Computed values

Compound	Symmetry	Theory	Fraction of states at the poorer edge of the gap from a single magnetic species in dynamical mean-field theory [%]
LiNi3AlO5	C2/m, #12	r2SCAN+DMFT at 600 K	51